Simulation summary

When TlFeBr3 in Immm, orthorhombic is calculated with r2SCAN, the conventional cell volume is 1492 Å³ and the number of formula units Z is 8.